Simulation summary

* CsK$_2$Tl$_3$I$_6$ (C2/m): r2SCAN+rVV10 electrons per atom (filled shells, Cs 5p) 6.0, band centre from the valence band top (filled shells, Cs 5p) -7.40 eV, electrons per atom (filled shells, K 3p) 6.0, band centre from the valence band top (filled shells, K 3p) -12.92 eV, electrons per atom (filled shells, Tl 6s) 2.0, band centre from the valence band top (filled shells, Tl 6s) -3.76 eV
* K$_3$Sr$_2$PaO$_6$ (C2/m): r²SCAN electrons per atom (filled shells, K 3p) 6.0, band centre from the valence band top (filled shells, K 3p) -12.34 eV, electrons per atom (filled shells, Pa 6d) 1.7, band centre from the valence band top (filled shells, Pa 6d) -2.01 eV, electrons per atom (filled shells, Pa 5f) 1.5, band centre from the valence band top (filled shells, Pa 5f) -0.91 eV
* BaCeAgSe$_2$S (Cmcm): r2SCAN+rVV10 electrons per atom (filled shells, Ag 4d) 9.7, band centre from the valence band top (filled shells, Ag 4d) -4.86 eV, electrons per atom (filled shells, Ba 5p) 6.0, band centre from the valence band top (filled shells, Ba 5p) -13.73 eV, electrons per atom (filled shells, Ce 5d) 1.9, electrons per atom (filled shells, Ce 4f) 1.3
* SmPdSn (Pnma): r²SCAN electrons per atom (filled shells, Sm 5d) 2.1, band centre from the Fermi level (filled shells, Sm 5d) -2.20 eV, electrons per atom (filled shells, Pd 4d) 9.3, band centre from the Fermi level (filled shells, Pd 4d) -3.21 eV, electrons per atom (filled shells, Sn 5s) 1.3, band centre from the Fermi level (filled shells, Sn 5s) -7.65 eV
* Ba$_2$MnSnTe$_5$ (Cmc2$_1$): r2SCAN+rVV10 electrons per atom (filled shells, Sn 5p) 2.3, electrons per atom (filled shells, Te 5s) 1.8, band centre from the Fermi level (filled shells, Te 5s) -10.56 eV, electrons per atom (filled shells, Te 5p) 4.9, band centre from the Fermi level (filled shells, Te 5p) -1.99 eV
* CsScUSe5 (Cmcm): r2SCAN+rVV10 electrons per atom (filled shells, Se 4p) 4.5, band centre from the valence band top (filled shells, Se 4p) -2.50 eV
* SrLaRh5As2 (P4/mmm): r²SCAN electrons per atom (filled shells, As 4s) 1.6, band centre from the Fermi level (filled shells, As 4s) -12.10 eV, electrons per atom (filled shells, As 4p) 3.6, band centre from the Fermi level (filled shells, As 4p) -4.38 eV
* Ti$_6$PdIn (Pm$\bar{3}$): r²SCAN electrons per atom (filled shells, In 5p) 2.8, band centre from the Fermi level (filled shells, In 5p) -2.51 eV
* BaAg3Si (I4mm): r²SCAN electrons per atom (filled shells, Ba 5p) 6.0, band centre from the Fermi level (filled shells, Ba 5p) -13.73 eV, electrons per atom (filled shells, Ag 4d) 9.8, band centre from the Fermi level (filled shells, Ag 4d) -4.98 eV, electrons per atom (filled shells, Si 3p) 3.7, band centre from the Fermi level (filled shells, Si 3p) -2.43 eV
* Mg$_2$ZrPd$_3$ (P4/mmm): r²SCAN electrons per atom (filled shells, Zr 4d) 3.0, band centre from the Fermi level (filled shells, Zr 4d) -2.22 eV, electrons per atom (filled shells, Pd 4d) 9.5, band centre from the Fermi level (filled shells, Pd 4d) -3.43 eV
* C$_{26}$H$_{22}$Bi$_2$Br$_6$S$_4$ (P$\bar{1}$): r2SCAN+rVV10 electrons per atom (filled shells, S 3p) 4.0, electrons per atom (filled shells, Br 4p) 5.4, band centre from the valence band top (filled shells, Br 4p) -2.24 eV
* C$_{11}$H$_{13}$NO (P2$_1$): r2SCAN+rVV10 electrons per atom (filled shells, C 2p) 2.8, band centre from the valence band top (filled shells, C 2p) -5.26 eV, electrons per atom (filled shells, H 1s) 0.6, band centre from the valence band top (filled shells, H 1s) -5.78 eV, electrons per atom (filled shells, O 2p) 4.2, band centre from the valence band top (filled shells, O 2p) -4.98 eV
* PrNiIn (P$\bar{6}$2m): r²SCAN electrons per atom (filled shells, In 5p) 2.2, band centre from the Fermi level (filled shells, In 5p) -2.24 eV
* Pd$_3$Bi$_2$Se$_2$ (I2$_1$3): r²SCAN electrons per atom (filled shells, Pd 4d) 9.2, band centre from the Fermi level (filled shells, Pd 4d) -3.33 eV, electrons per atom (filled shells, Bi 6s) 1.9, band centre from the Fermi level (filled shells, Bi 6s) -11.16 eV, electrons per atom (filled shells, Bi 6p) 2.9, band centre from the Fermi level (filled shells, Bi 6p) -3.36 eV
* Ca$_3$Pd$_2$Pt (P4/mmm): r²SCAN electrons per atom (filled shells, Pd 4d) 9.7, band centre from the Fermi level (filled shells, Pd 4d) -2.61 eV, electrons per atom (filled shells, Pt 5d) 9.5, band centre from the Fermi level (filled shells, Pt 5d) -2.65 eV
* Ca$_2$Ni$_3$Sn$_5$ (Cmc2$_1$): r²SCAN electrons per atom (filled shells, Ni 3d) 9.0, band centre from the Fermi level (filled shells, Ni 3d) -1.80 eV, electrons per atom (filled shells, Sn 5s) 1.6, band centre from the Fermi level (filled shells, Sn 5s) -7.44 eV, electrons per atom (filled shells, Sn 5p) 3.0, band centre from the Fermi level (filled shells, Sn 5p) -3.07 eV
* AuIrF$_6$ (P$\bar{1}$): r²SCAN electrons per atom (filled shells, Au 5d) 9.3, band centre from the valence band top (filled shells, Au 5d) -2.35 eV, electrons per atom (filled shells, Ir 5d) 6.4, band centre from the valence band top (filled shells, Ir 5d) -3.62 eV, electrons per atom (filled shells, F 2p) 5.5, band centre from the valence band top (filled shells, F 2p) -4.90 eV
* CsAgGa$_2$I$_8$ (P$\bar{3}$): r2SCAN+rVV10 electrons per atom (filled shells, Cs 5p) 6.0, band centre from the valence band top (filled shells, Cs 5p) -7.64 eV, electrons per atom (filled shells, Ag 4d) 9.9, band centre from the valence band top (filled shells, Ag 4d) -2.69 eV, electrons per atom (filled shells, Ga 4s) 1.1, band centre from the valence band top (filled shells, Ga 4s) -7.08 eV
* CeCdV$_2$O$_8$ (I$\bar{4}$m2): r²SCAN electrons per atom (filled shells, V 3d) 2.9, band centre from the valence band top (filled shells, V 3d) -2.88 eV, electrons per atom (filled shells, O 2p) 4.8, band centre from the valence band top (filled shells, O 2p) -1.86 eV
* Ba$_2$CuGaS$_4$ (P2$_1$/m): r²SCAN electrons per atom (filled shells, Ga 4p) 1.8, electrons per atom (filled shells, S 3p) 5.1, band centre from the valence band top (filled shells, S 3p) -2.56 eV
* Y2IrAu3Al4 (P-4m2): r²SCAN electrons per atom (filled shells, Y 4d) 2.0, band centre from the Fermi level (filled shells, Y 4d) -2.46 eV, electrons per atom (filled shells, Ir 5d) 8.2, band centre from the Fermi level (filled shells, Ir 5d) -2.86 eV, electrons per atom (filled shells, Au 5d) 9.5, band centre from the Fermi level (filled shells, Au 5d) -5.88 eV
* CeGd$_2$TaO$_7$ (Cmcm): r2SCAN+U electrons per atom (filled shells, Gd 4f) 7.1, band centre from the valence band top (filled shells, Gd 4f) -4.65 eV, electrons per atom (filled shells, Ta 5d) 2.3, band centre from the valence band top (filled shells, Ta 5d) -6.31 eV, electrons per atom (filled shells, O 2p) 4.9, band centre from the valence band top (filled shells, O 2p) -4.56 eV
* PdAu6Zn2 (C2/m): r²SCAN electrons per atom (filled shells, Pd 4d) 9.5, band centre from the Fermi level (filled shells, Pd 4d) -2.27 eV, electrons per atom (filled shells, Au 5d) 9.8, band centre from the Fermi level (filled shells, Au 5d) -4.58 eV, electrons per atom (filled shells, Zn 3d) 10, band centre from the Fermi level (filled shells, Zn 3d) -7.79 eV
* Zr$_5$AgSb$_3$ (P6$_3$/mcm): r²SCAN electrons per atom (filled shells, Zr 4d) 3.3, band centre from the Fermi level (filled shells, Zr 4d) -2.03 eV, electrons per atom (filled shells, Ag 4d) 9.7, band centre from the Fermi level (filled shells, Ag 4d) -5.57 eV, electrons per atom (filled shells, Sb 5s) 1.5, band centre from the Fermi level (filled shells, Sb 5s) -10.34 eV